{"compound": "HfTiMoNi", "space_group": "P4mm, No. 99", "method": "r2SCAN", "shear modulus G [GPa]": 53.3, "E-modulus [GPa]": 144, "Poisson coefficient": 0.35, "density ρ [g/cm3]": 10, "bulk modulus [GPa]": 164, "A_U": 0.35}
{"compound": "Ag4TeSe5", "space_group": "I4/m", "method": "r2SCAN", "shear modulus G [GPa]": 22.6, "E-modulus [GPa]": 61.0, "Poisson coefficient": 0.35, "density ρ [g/cm3]": 7.24, "bulk modulus [GPa]": 67.4, "A_U": 0.74}
{"compound": "VNi9Al2", "space_group": "P4/mmm, No. 123", "method": "r2SCAN", "shear modulus G [GPa]": 108, "E-modulus [GPa]": 277, "Poisson coefficient": 0.29, "density ρ [g/cm3]": 8.04, "bulk modulus [GPa]": 216, "A_U": 0.94}
{"compound": "Y3Pd2Au3", "space_group": "P-62m, No. 189", "method": "r2SCAN+rVV10", "shear modulus G [GPa]": 35, "E-modulus [GPa]": 94}
{"compound": "Mn3B4", "space_group": "Immm", "method": "r2SCAN", "shear modulus G [GPa]": 183, "E-modulus [GPa]": 439, "Poisson coefficient": 0.20, "density ρ [g/cm3]": 6.07, "bulk modulus [GPa]": 241, "A_U": 0.13, "experimental value": "density 5.983 g/cm³ (X-ray)"}
{"compound": "VNiIr", "space_group": "Cm, No. 8", "method": "r2SCAN", "shear modulus G [GPa]": 115, "E-modulus [GPa]": 303, "Poisson coefficient": 0.32, "density ρ [g/cm3]": 13.3, "bulk modulus [GPa]": 273, "A_U": 0.84}
{"compound": "ZrFe", "space_group": "Pm-3m", "method": "r2SCAN", "shear modulus G [GPa]": 56.1, "E-modulus [GPa]": 146, "Poisson coefficient": 0.30, "density ρ [g/cm3]": 7.56, "bulk modulus [GPa]": 122, "A_U": 0.99}
{"compound": "FeCo4Ga", "space_group": "C2/m, No. 12", "method": "r2SCAN", "shear modulus G [GPa]": 86, "E-modulus [GPa]": 222}
{"compound": "Hf3FeAl12", "space_group": "P4/mmm, No. 123", "method": "r2SCAN", "shear modulus G [GPa]": 75.7, "E-modulus [GPa]": 185, "Poisson coefficient": 0.22, "density ρ [g/cm3]": 5.91, "bulk modulus [GPa]": 112, "A_U": 0.11}
{"compound": "Mg3Cu", "space_group": "Pnma, No. 62", "method": "r2SCAN", "shear modulus G [GPa]": 25.0, "E-modulus [GPa]": 64.7, "Poisson coefficient": 0.29, "density ρ [g/cm3]": 2.92, "bulk modulus [GPa]": 52.4, "A_U": 0.84}
{"compound": "Zr2Co2Si", "space_group": "C2/c", "method": "r2SCAN", "shear modulus G [GPa]": 48.3, "E-modulus [GPa]": 132, "Poisson coefficient": 0.37, "density ρ [g/cm3]": 7.17, "bulk modulus [GPa]": 169, "A_U": 0.84}
{"compound": "KTaSi2O7", "space_group": "P4/mbm, No. 127", "method": "r2SCAN", "shear modulus G [GPa]": 77, "E-modulus [GPa]": 197}
{"compound": "antifluorite Li2Te", "method": "r2SCAN", "shear modulus G [GPa]": 20, "E-modulus [GPa]": 48}
{"compound": "YSeF", "space_group": "P-6m2", "method": "r2SCAN", "shear modulus G [GPa]": 49.6, "E-modulus [GPa]": 128, "Poisson coefficient": 0.29, "density ρ [g/cm3]": 5.66, "bulk modulus [GPa]": 98.2, "A_U": 0.29}
{"compound": "Al2Te3", "space_group": "Cc, No. 9", "method": "r2SCAN+rVV10", "shear modulus G [GPa]": 19, "E-modulus [GPa]": 48}
{"compound": "ullmannite-type NiSbSe", "method": "r2SCAN", "shear modulus G [GPa]": 54, "E-modulus [GPa]": 135}